The 151Eu Mössbauer spectrum of CeEu2Si4 (space group Immm) was studied in DFT (r2SCAN), where its δIS (Eu, rel. to EuF3) equals -7.3 mm/s, its quadrupole coupling eQV_zz at the Eu site equals -2.58 mm/s, its principal component of the electric field gradient at the europium site equals -2.05 ×10²¹ V/m² and its asymmetry parameter of the electric field gradient at Eu equals 0.42.
Within DFT (r2SCAN), Eu-151 Moessbauer spectrometry of orthorhombic perovskite EuRhO3 is found to have a δIS (Eu, rel. to EuF3) of -1.1 mm/s.
Within DFT (r2SCAN), Eu-151 Moessbauer spectrometry of K2EuP4O12 (space group I-4) is found to have a δIS (Eu, rel. to EuF3) of -14.7 mm/s, a quadrupole coupling eQV_zz at the Eu site of 0.75 mm/s, a principal component of the electric field gradient at the europium site of 0.60 ×10²¹ V/m² and an asymmetry parameter of the electric field gradient at Eu of 0.00.